Calculated properties

Mg$_{3}$Pd$_{2}$In$_{9}$ (Immm, orthorhombic)
functional: r2SCAN
energy above hull: 101 meV/atom
cohesive energy: 2.68 eV/atom
states at Fermi level: 0.32 per eV per atom
unenhanced Sommerfeld coefficient: 10.4 mJ/(mol K²)
density: 6.87 g/cm³